[r²SCAN] Sc3S4 (I4/mmm): L* (CIELAB colour) = 55, CIELAB a* = -11, CIE 1976 b* coordinate = -7, chroma in the CIE L*a*b* colour space = 13
[r²SCAN] ScMgZnAl (F-43m): L* (CIELAB colour) = 76, CIELAB a* = -1, CIE 1976 b* coordinate = -6, chroma in the CIE L*a*b* colour space = 6
[r²SCAN] Ta2NbMo (Fm-3m): L* (CIELAB colour) = 76, CIELAB a* = 2, CIE 1976 b* coordinate = 0.00, chroma in the CIE L*a*b* colour space = 2
[r²SCAN] VNi2Ir2 (C2/m): L* (CIELAB colour) = 86, CIELAB a* = 0.00, CIE 1976 b* coordinate = -3, chroma in the CIE L*a*b* colour space = 3
[r²SCAN+rVV10] Cu2InGeTe4 (I-42m): L* (CIELAB colour) = 64, CIELAB a* = 2, CIE 1976 b* coordinate = -4, chroma in the CIE L*a*b* colour space = 4
[r²SCAN] Zr3Ta2Ge3 (P6_3/mcm): L* (CIELAB colour) = 78, CIELAB a* = 0.00, CIE 1976 b* coordinate = 3, chroma in the CIE L*a*b* colour space = 3
[r²SCAN] Nb5VRh2 (P-4m2): L* (CIELAB colour) = 86, CIELAB a* = -2, CIE 1976 b* coordinate = 1, chroma in the CIE L*a*b* colour space = 2
[r²SCAN] Sr3Pd8Cu (R3m): L* (CIELAB colour) = 78, CIELAB a* = 0.00, CIE 1976 b* coordinate = 4, chroma in the CIE L*a*b* colour space = 4
[r²SCAN] La2Ir4InGe3 (P-4m2): L* (CIELAB colour) = 76, CIELAB a* = -3, CIE 1976 b* coordinate = 5, chroma in the CIE L*a*b* colour space = 6
[r²SCAN] LaPt2 (P6/mmm): L* (CIELAB colour) = 78, CIELAB a* = -1, CIE 1976 b* coordinate = -3, chroma in the CIE L*a*b* colour space = 3
[r²SCAN] SrIr6In6 (Immm): L* (CIELAB colour) = 80, CIELAB a* = -2, CIE 1976 b* coordinate = 7, chroma in the CIE L*a*b* colour space = 7
[r²SCAN] Ti3Rh4Cu (R-3m): L* (CIELAB colour) = 77, CIELAB a* = 0.00, CIE 1976 b* coordinate = -5, chroma in the CIE L*a*b* colour space = 5